DFT results

V3Ge on Si(111) | r²SCAN | interface energy 0.58 J/m²
Mo₄Ge₃Si₅ in P4mm, no. 99 | r2SCAN+D3(BJ)-ATM | density of states within about 0.4 eV of the Fermi level 0.126 states/eV per atom